{"formula": "AlInCdSe₃Te", "sg": "P1", "case": "+3.6% uniaxial strain along [100]", "xc": "r2SCAN", "static dielectric constant": 9.8}
{"formula": "Bi₂Se₃O₉", "sg": "P2₁/c", "case": "(100) facet, O termination above Se, from the bulk band edges", "xc": "HSE06", "surface ionization energy [eV]": 7.38}
{"formula": "HfTa2O7", "sg": "Ima2", "case": "interstitial He", "xc": "r2SCAN", "binding energy of one added He atom [eV]": -0.79, "volume that one added He atom takes up [Å³]": 5.1, "change of the cell's net moment with one He atom added [μB]": 0.00}
{"formula": "AlN", "sg": "P4₂/mnm", "case": "N on the Al site, in the growth that favours it most", "xc": "r2SCAN with HSE06 band edges", "formation energy with Fermi level at valence band top (charge -4) [eV]": 23.33}
{"formula": "In₅Li₂As₃Te₄", "sg": "I-4m2", "case": "(001) facet", "xc": "r2SCAN+rVV10", "surface semilocal electron affinity [eV]": 3.52, "surface semilocal ionisation energy [eV]": 4.34}
{"formula": "Sr₄LiSi₄N₈F", "sg": "P4nc", "xc": "r2SCAN", "shear modulus [GPa]": 88.7, "Young's modulus [GPa]": 217, "Poisson ratio": 0.23, "density [g/cm³]": 4.18, "hydrostatic bulk modulus [GPa]": 131, "universal anisotropy index": 0.18}
{"formula": "TaC(100) on CdCN₂(11-20)", "xc": "r2SCAN+rVV10", "shortest distance across [Å]": 2.32, "interface dipole [eV]": 0.27}
{"formula": "TlK₃Rb₂Br₆", "sg": "C2/m", "xc": "r2SCAN+rVV10 shifted to the HSE06 gap", "onset of direct absorption at 1 per μm [eV]": 4.81, "calculated onset above band gap [eV]": 0.05, "onset of direct absorption at 10 per μm [eV]": 5.23, "direct absorption at 589 nm [per μm]": 0.00, "efficiency of an ideal solar cell 0.5 μm thick by direct absorption [%]": 0.0}
{"formula": "L12 Co₃Ti", "sg": "Pm-3m", "xc": "r2SCAN", "magnetisation [T]": 0.71, "spin polarisation at Fermi level [%]": -93}
{"formula": "Li9NSe3", "sg": "Pm-3m", "case": "on the lattice of Li9NS3", "xc": "r2SCAN", "onset of strong absorption (10 per μm) [eV]": 4.700, "reflectance at 589 nm [%]": 14.99, "refractive index at 589 nm": 2.264, "extinction coefficient at 589 nm": 0.000, "refractive index at 193 nm": 2.520, "extinction coefficient at 193 nm": 1.733}
{"formula": "In₂CoFe₄", "sg": "R-3m", "case": "+1.5% uniaxial strain along [0001], other dimensions held", "xc": "r2SCAN", "net magnetic moment [μB per atom]": 1.64}
{"formula": "AlBr₃", "sg": "P2₁/c", "xc": "HSEsol", "remark": "it relaxed far from the starting structure", "calculated band gap [eV]": 5.46}
{"formula": "Mg8Ni2Pd", "sg": "C2/m", "xc": "r2SCAN", "permittivity at 633 nm (ε1)": -8.6, "permittivity at 633 nm (ε2)": 22}
{"formula": "W3Si4", "sg": "I4/mmm", "xc": "r2SCAN", "remark": "metallic, and in good metals electrons carry most of the heat", "electronic thermal conductivity by Wiedemann Franz at 300 K [W/(m K)]": 37, "bulk over shear modulus": 1.29, "longitudinal sound speed [km/s]": 6.63, "transverse sound speed [km/s]": 4.10, "mean sound speed [km/s]": 4.52, "Debye temperature [K]": 562, "minimum lattice thermal conductivity [W/(m K)]": 1.4}
{"formula": "FeCoScGe₂", "sg": "I-4m2", "case": "-2.25% biaxial strain in the (001) plane", "xc": "r2SCAN", "lowest optical phonon at the zone centre (negative if imaginary) [cm⁻¹]": 142.4}
{"formula": "Al₄Be₁₅O₂₁", "sg": "Cm", "case": "(110) facet", "xc": "r2SCAN", "remark": "may be polar", "surface energy [J/m²]": 1.75}